hexagonal NiMoAs in P6̄2m by DFT-PBE -> D_calc 9.31 g/cm³, energy relative to competing phases 40 meV per atom, E_coh 4.88 eV per atom, total DOS at the Fermi energy 0.87 per eV per atom
tetragonal UTh₈P in I4/mmm by DFT (r2SCAN) -> D_calc 11.03 g/cm³, energy relative to competing phases 264 meV per atom, E_coh 5.72 eV per atom, total DOS at the Fermi energy 1.17 per eV per atom
tetragonal AuCuPd in I4mm by DFT (r2SCAN) -> D_calc 13.90 g/cm³, E_coh 3.92 eV per atom, total DOS at the Fermi energy 0.29 per eV per atom
orthorhombic Pt₃Tl₂Se₄ in Immm by r2SCAN+rVV10 -> D_calc 10.50 g/cm³, energy relative to competing phases 71 meV per atom, E_coh 4.15 eV per atom